First-principles data

Crystal, Space group, Case, Functional, Remark, Result, lab value
orthorhombic scandium sulfide (Sc2S3), Pnma, -, r2SCAN, -, avg. on-site spring constant k of Sc 125 N/m; avg. on-site spring constant k of S 119 N/m, -
hexagonal strontium copper antimonide (SrCuSb), P6_3/mmc, holes, r2SCAN with spin–orbit coupling, "The undoped crystal's own electrons and holes change the coefficient by 10 μV/K or more up to 10¹⁹ per cm³ at 300 K, up to 10¹⁹ at 600 K and up to 10²⁰ at 900 K, and the second set's often at heavier doping and lower temperature too. Those values hang on the overlap, and on giving electrons and holes the same relaxation time. r2SCAN can close a real gap. HSE06 gives these bands a gap of 0.23 eV", maximum S²σ/τ at 300 K 2.5 ×10¹⁰ W/(m K² s); maximum S²σ/τ at 600 K 8.8 ×10¹⁰ W/(m K² s); maximum S²σ/τ at 900 K 17 ×10¹⁰ W/(m K² s), -
IrAsTe, Pmn21, -2% biaxial strain in the (100) plane, r2SCAN, without LO-TO splitting, ω_max(Γ) 283 cm⁻¹, -
Mo5Re24, I-43m, -, r2SCAN, -, average Bader volume of Mo 13.9 Å3; average Bader volume of Re 15.4 Å3, -
orthorhombic NaH2SI, Pmma, -, r2SCAN+rVV10, -, average electron effective mass 0.38 m_0, -
orthorhombic scandium palladium silicide (ScPd2Si), Cmcm, -, r2SCAN, -, principal component of the electric field gradient at the scandium site -1.29 ×10²¹ V/m²; EFG asymmetry parameter η at the Sc site 0.40; abs(C_Q) for Sc 6.84 MHz; highest zero-field quadrupole resonance frequency of the Sc nuclei 1.44 MHz; principal component of the electric field gradient at the palladium site 5.99 ×10²¹ V/m²; EFG asymmetry parameter η at the Pd site 0.40, -
La3LuBeS7, P63, at 600 K, r2SCAN, -, upper cut-off frequency enclosing 50% of the integrated spectral thermal conductivity κ(ω) 34 cm⁻¹; upper cut-off frequency enclosing 90% of the integrated spectral thermal conductivity κ(ω) 113 cm⁻¹, -
monoclinic La4SiSbS2, P2/m, -, r2SCAN+rVV10, -, La 5d partial density of states at the Fermi level per eV per La atom 0.42; La 4f partial density of states at the Fermi level per eV per La atom 0.065; Si 3p partial density of states at the Fermi level per eV per Si atom 0.16; Sb 5s partial density of states at the Fermi level per eV per Sb atom 0.001; Sb 5p partial density of states at the Fermi level per eV per Sb atom 0.087; S 3p partial density of states at the Fermi level per eV per S atom 0.046, -
YSH, P63/mmc, "+2% biaxial strain in the (11-20) plane, other dimensions held", SCAN+rVV10, -, E(ε) − E(0) 7.194 meV/atom; mean in-plane normal stress in the tension-positive convention 4.399 GPa, -
hexagonal Fe3Ge, -, "j: 1.4, double counting: fixed, bands: r2scan, kelvin: 600", r2SCAN+DMFT at 600 K with J = 1.4 eV and a fixed double counting, -, sensitivity of the electrical resistivity to a factor-of-ten decrease in the assumed scattering rate 1 %; DMFT power factor in the paramagnetic state at 600 K 0.2 μW/(cm K²); electronic thermal conductivity κ_e in the paramagnetic state at 600 K from DMFT 8.2 W/(m·K), -
hexagonal magnesium iridium gallium germanide (Mg3IrGa3Ge2), P-62m, -, r2SCAN, -, Ir 5d partial density of states at the Fermi level per eV per Ir atom 0.30; Ga 4s partial density of states at the Fermi level per eV per Ga atom 0.081; Ga 4p partial density of states at the Fermi level per eV per Ga atom 0.36; Ge 4s partial density of states at the Fermi level per eV per Ge atom 0.025; Ge 4p partial density of states at the Fermi level per eV per Ge atom 0.67, -
tetragonal Mg-Hf-Ga compound MgHf2Ga9, P4/mmm, -, r2SCAN, -, imaginary part of the interband dielectric function at 0.5 eV 151; imaginary part of the interband dielectric function at 0.75 eV 71; imaginary part of the interband dielectric function at 1 eV 46; imaginary part of the interband dielectric function at 1.25 eV 37; imaginary part of the interband dielectric function at 1.5 eV 34; imaginary part of the interband dielectric function at 2 eV 30, -
hexagonal ordered BaAgAs0.5P0.5, P-6m2, -, r2SCAN+rVV10, -, minimum Ag–As interatomic distance 2.63 Å; minimum Ag–P interatomic distance 2.63 Å; minimum Ba–P interatomic distance 3.42 Å, -
orthorhombic V-Ru-Ir compound V3Ru3Ir2, Pmmm, -, r2SCAN, -, V 3d partial density of states at the Fermi level per eV per V atom 0.97; Ru 4d partial density of states at the Fermi level per eV per Ru atom 0.79; Ir 5d partial density of states at the Fermi level per eV per Ir atom 0.57, -
rhombohedral Li-Pa-Pt compound Li2PaPt2, R-3m, -, r2SCAN, -, wavelength at the reflectance minimum 610 nm; R_min at the reflectivity dip 48 %, -
trigonal strontium calcium sulfide (SrCa2S3), P-3m1, temp. 600 K, r2SCAN, -, κ_L along a 4.6 W/(m·K); b-direction phonon thermal conductivity k_ph 4.6 W/(m·K); lattice thermal conductivity κ_l in the c direction 3.4 W/(m·K), -
Fm-3m Co(111) on Fm-3m Mg2Ge(111), -, -, r2SCAN+rVV10, -, shortest nearest-neighbor distance across the interface 2.56 Å; interface dipole potential 2.06 eV, -
Si30.7B9.2O30.1N30.1 glass, -, -, r2SCAN+rVV10, a learned potential made the glass, harmonic specific heat at 100 K 0.211 kJ/(kg K); harmonic specific heat at 150 K 0.366 kJ/(kg K); harmonic specific heat at 200 K 0.506 kJ/(kg K); harmonic specific heat at 250 K 0.629 kJ/(kg K); harmonic specific heat at 300 K 0.735 kJ/(kg K); harmonic specific heat at 400 K 0.898 kJ/(kg K), -
monoclinic calcium zirconium oxide (Ca2Zr3O8), C2/m, neutral missing oxygen atom, r2SCAN, -, change in net spin moment caused by a single vacancy 0.00 Bohr magnetons, -
CaPdZn, C2/m, -, r2SCAN, -, plasma frequency ω_p 4.83 eV; RMS Fermi velocity 6.80 ×10⁵ m/s; product of resistivity and mean free path 15.0 ×10⁻¹⁶ Ω m²; minimum plasma frequency 4.10 eV; highest plasma frequency ω_p in any direction 5.38 eV; resistivity–mean free path product along the best axis 12.4 ×10⁻¹⁶ Ω m², -
double perovskite Ba2ScTaO6, Fm-3m, titanium replacing tantalum, r2SCAN with HSE06 band edges, -, zero-phonon line (ZPL) for electron capture at q = 0 3.89 eV; Franck–Condon shift for electron capture at charge 0 0.89 eV; average phonon energy ⟨ħω⟩ for electron trapping at a defect of charge 0 57 meV; lower-bound estimate of the Huang–Rhys parameter S for electron trapping in charge state 0 15.6; classical electron capture barrier for charge state 0 2.53 eV; PL peak position for radiative electron capture by the 0 charge state 3.00 eV, -
triclinic SrGeO3, P-1, "missing oxygen atom, Wyckoff position 2i (0.04, 0.41, 0.4), at the chemical potential limit that most favours the defect", r2SCAN with HSE06 band edges, further charges may be stable, formation energy with the Fermi level at midgap 0.39 eV, -
trigonal Mg-Ag-Zn compound Mg6Ag10Zn, P-31m, -, r2SCAN, -, average Bader volume of Mg 6.2 Å3; average Bader volume of Ag 24.8 Å3; average Bader volume of Zn 22.5 Å3, -
rhombohedral Fe-Pd compound FePd3, R-3m, -, optPBE-vdW, -, N(E) within ~0.4 eV of E_F 1.102 states/eV per atom; spin polarization near the Fermi level -54.71 %; largest on-site spin moment 3.240 Bohr magnetons, "FePd3 (Pm-3m): ordered moment 3 μB (for Fe, atomically ordered, neutron diffraction)"